Simulation summary

crystal & space group & functional & result \\
\hline
AlB2-type CrB2 & P6/mmm & RPBE & unit-cell volume 23.64 Å³; number of formula units Z 1 \\
NaBaAgHfSe4 & I-4 & HSE06 & unit-cell volume (Z = 2) 471.7 Å³ \\
Bi4GeTe7 & P-3m1 & HSE06+D3 & unit-cell volume (12 atoms) 373.9 Å³ \\
Y3MnO6 & P2/c & r2SCAN+U & unit-cell volume (Z = 2) 262.0 Å³ \\
Zr4PdAg & Cmmm & r2SCAN & unit-cell volume 247.9 Å³; number of formula units Z 2 \\
LuRh2Sn & I4/mmm & r2SCAN & unit-cell volume 138.8 Å³; number of formula units Z 2; volume per atom 17.35 Å³ \\
LaBi5Se4S4 & R-3m & r2SCAN+rVV10 & unit-cell volume (hexagonal axes, Z = 6) 2381 Å³ \\
PtAl4 & Ccce & vdW-DF & unit-cell volume (Z = 4) 374.9 Å³ \\